Calculated properties

| Compound | expt. | Method | Room-temperature resistivity [μΩ cm] |
|---|---|---|---|
| Ag (silver) | resistivity = 1.63 μΩ cm (fcc) | r2SCAN | 2 |